{"formula": "CaPtPdIn", "sg": "F-43m", "case": "(110) surface, 9.4 Å film", "xc": "HSE06", "theoretical band gap [eV]": 0.00}